Calculated properties

formula	symmetry	case	method	remark	result
film of Sb(0001) on rock salt-type MgO(001)	-	-	r2SCAN+rVV10 with HSE06 band edges	-	electron barrier 4.48 eV
(NO)(IF<sub>5</sub>)(NO<sub>3</sub>)	P-1	-	r2SCAN+rVV10	-	electrons per atom (filled shells, N 2p) 2.1; band centre from the valence band top (filled shells, N 2p) -7.90 eV; electrons per atom (filled shells, I 5p) 1.8; band centre from the valence band top (filled shells, I 5p) -6.54 eV; electrons per atom (filled shells, O 2p) 4.1; band centre from the valence band top (filled shells, O 2p) -3.94 eV
SrHf(BO<sub>3</sub>)<sub>2</sub>	R-3	T = 600 K	r²SCAN	-	frequency below which heat is carried in 100 nm grains (50%) 70 cm-1; frequency below which heat is carried in 100 nm grains (90%) 242 cm-1
potassium metaphosphate	P2<sub>1</sub>/c	interstitial lithium	HSE	further charges may be stable	transition level above valence band (+1/0) 6.06 eV; transition level below conduction band (+1/0) 0.98 eV
Zr<sub>4</sub>Re<sub>2</sub>N	Fd-3m	-	r²SCAN	-	colour CIELAB (L*) 81; colour CIELAB (a*) 0.00; colour CIELAB (b*) 3; colour CIELAB (C*) 3
Li<sub>4</sub>Cu<sub>3</sub>FeO<sub>8</sub>	R-3m	-	r2SCAN+U shifted to the HSE06 gap	-	computed onset above band gap 0.34 eV; onset of direct absorption at 10 per μm 2.81 eV; direct absorption at 589 nm 0.00 per μm; efficiency of an ideal solar cell 0.5 μm thick by direct absorption 12.2 %
B2 cadmium(II) oxide	-	p-type carriers	r2SCAN + SOC	The undoped crystal's own electrons and holes change the coefficient by 10 μV/K or more up to 10²¹ per cm³ at 300 K, up to 10²¹ at 600 K and up to 10²¹ at 900 K, and the second set's often at heavier doping and lower temperature too. Those values hang on the overlap, and on giving electrons and holes the same relaxation time. r2SCAN can close a real gap. HSE06 gives these bands no gap	highest power factor over relaxation time (300 K) 12 ×10¹⁰ W/(m K² s); highest power factor over relaxation time (600 K) 24 ×10¹⁰ W/(m K² s); highest power factor over relaxation time (900 K) 27 ×10¹⁰ W/(m K² s)
In<sub>4</sub>S<sub>5</sub>	P-3m1	-	GGA-PBEsol	-	density 5.15 g/cm³; energy above competing phases 35 meV/atom; states at Fermi level 0.22 per eV per atom
AgInSTe	Cc	-	GGA-PBEsol	-	bulk modulus 52 GPa
NiSe<sub>3</sub>O<sub>9</sub>	Cc	-	r2SCAN+U	-	energy above hull 59 meV/atom; density 3.91 g/cm³
hexagonal antiperovskite Ba<sub>3</sub>BiN	-	-	HSE	-	computed least direct gap 1.45 eV; computed band gap with spin-orbit coupling 1.02 eV
orthorhombic-I ZrO2	Pbca	interstitial Zr	HSE	further charges may be stable	transition level above valence band (+5/+4) 0.41 eV; transition level below conduction band (+5/+4) 4.96 eV; transition level above valence band (+4/+3) 3.50 eV; transition level below conduction band (+4/+3) 1.88 eV; transition level above valence band (+3/+2) 3.79 eV; transition level below conduction band (+3/+2) 1.59 eV
CaPd<sub>6</sub>In<sub>6</sub>	C2/m	neutral antisite indium on the palladium sublattice (site 1 of 2), 26-atom host supercell, chemical potentials taken from the elemental phases	BEEF-vdW	doubtful: it includes the strain energy of another functional's geometry	formation energy 1.2 eV
PdNi<sub>2</sub>Ge<sub>2</sub> (010)	Pm	film thickness 12.9 Å	HSE	-	density of states within about 0.2 eV of the Fermi level 0.299 states/eV per atom
ScV<sub>3</sub>O<sub>9</sub>	C2/c	free carriers (electrons)	r2SCAN + SOC	-	Seebeck coefficient at 300 K (doping 1e+18 per cm³) -571 μV/K; Seebeck coefficient at 300 K (doping 1e+19 per cm³) -374 μV/K; Seebeck coefficient at 300 K (doping 1e+20 per cm³) -188 μV/K; Seebeck coefficient at 300 K (doping 1e+21 per cm³) -57 μV/K
Cs<sub>2</sub>Al<sub>2</sub>Se<sub>3</sub>S	Pm	-	GGA-PBEsol	-	formation energy -1.2 eV/atom
Tl2US4	Pbam	-	r2SCAN+rVV10	-	electron effective mass 3.30 m_e
Zr3Se	P42/n	-	r²SCAN	metallic, and in good metals electrons carry most of the heat	bulk over shear modulus 2.25; longitudinal sound speed 5.21 km/s; transverse sound speed 2.75 km/s; mean sound speed 3.07 km/s; Debye temperature 334 K; minimum lattice thermal conductivity 0.79 W/(m K)
Ta<sub>2</sub>FeB<sub>2</sub>	Cmmm	-	r²SCAN	-	formation energy -0.7 eV/atom
MgMn3O7	R-3	-	r2SCAN+U	-	shear modulus 41.0 GPa; Young's modulus 109 GPa; Poisson ratio 0.33; density 4.19 g/cm³; hydrostatic bulk modulus 92.2 GPa; universal anisotropy index 15
CuGePS	R3m	-	r2SCAN+rVV10	-	formation energy -0.3 eV/atom
NaMnF3	R3c	-	HSE	-	sizes of the largest moments within atomic spheres (Mn) 4.25 μB
CsScTe<sub>2</sub>	R-3m	-	r²SCAN	-	hole mass (harmonic mean over directions) 0.326 m_e
AlIn<sub>3</sub>N<sub>4</sub>	Amm2	-	PET-MAD-S 1.6 (machine-learned potential)	-	volume 15 Å³/atom
Mg2TaVO6	R3	-	r2SCAN+U	-	sizes of spin moments (with spin-orbit coupling, V) 1.52 μB
SrCa<sub>3</sub>Cu<sub>2</sub>O<sub>6</sub>	Cm	-	r²SCAN	-	energy above hull 11 meV/atom; cohesive energy 5.12 eV/atom; density 4.61 g/cm³
Pd<sub>2</sub>CuAl<sub>3</sub>	P4/mmm	-	r²SCAN	-	unscreened plasma energy of free electrons 7.01 eV; least unscreened plasma energy over polarisations 6.09 eV; lowest plasmon 17.80 eV; plasmonic quality −ε1/ε2 at 633 nm 0.35; sunlight absorbed by an opaque piece 32 %; daylight through a 10 nm film 32 %
ZrTiTe<sub>6</sub>	Pm	-	HISS	-	computed band gap 0.0 eV
AlGeSe	R-3m	-	r2SCAN+rVV10	-	formation energy -0.6 eV/atom
FeNi<sub>3</sub>(110)/B<sub>6</sub>O(01-12)	-	-	r2SCAN+rVV10 with HSE06 band edges	this method failed a lab check: a barrier's change between two metals on one substrate	electron barrier 1.13 eV; hole barrier 1.67 eV
PtScTaO<sub>6</sub>	P4<sub>2</sub>nm	T = 600 K	r²SCAN	-	lattice thermal conductivity within one 100 nm grain (a) 4.8 W/(m K); lattice thermal conductivity within one 100 nm grain (b) 4.8 W/(m K); lattice thermal conductivity within one 100 nm grain (c) 4.3 W/(m K)
rhombohedral Tl2KAsBr6	#148	-	HSE	-	computed band gap 3.6 eV